First-principles data

Within r2SCAN+rVV10 with independent particles and HSE06's gap, at 589 nm, ZrCu₂Br₆ (No. 8) is found to have a birefringence at 589 nm, if that lies below the direct gap of 0.285 and a refractive index at 589 nm, if that lies below the direct gap of 2.30.
Within r2SCAN+rVV10 with independent particles and HSE06's gap, at 589 nm, KScO2 (R-3m) is found to have a birefringence at 589 nm, if that lies below the direct gap of 0.087 and a refractive index at 589 nm, if that lies below the direct gap of 1.88.
Within r2SCAN with independent particles and HSE06's gap, at 589 nm, MgAgF₅ (No. 15) is found to have a birefringence at 589 nm, if that lies below the direct gap of 0.484 and a refractive index at 589 nm, if that lies below the direct gap of 1.80.
Sn₂OF₂ (No. 12) was studied in r2SCAN+rVV10 with independent particles and HSE06's gap, at 589 nm, where its birefringence at 589 nm, if that lies below the direct gap equals 0.260 and its refractive index at 589 nm, if that lies below the direct gap equals 2.24.
Within r2SCAN with independent particles and HSE06's gap, at 589 nm, Nb₆Ba₃Si₄O₂₆ (No. 189) is found to have a birefringence at 589 nm, if that lies below the direct gap of 0.142 and a refractive index at 589 nm, if that lies below the direct gap of 2.07.
SnCaSiS₄ (No. 62) was studied in r2SCAN+rVV10 with independent particles and HSE06's gap, at 589 nm, where its birefringence at 589 nm, if that lies below the direct gap equals 0.037 and its refractive index at 589 nm, if that lies below the direct gap equals 2.57.
Within r2SCAN with independent particles and HSE06's gap, at 589 nm, Hg6Sb2OF12 (P1) is found to have a birefringence at 589 nm, if that lies below the direct gap of 0.307 and a refractive index at 589 nm, if that lies below the direct gap of 1.94.
TiNb2O7 (Cm) was studied in r2SCAN with independent particles and HSE06's gap, at 589 nm, where its birefringence at 589 nm, if that lies below the direct gap equals 0.025 and its refractive index at 589 nm, if that lies below the direct gap equals 2.28.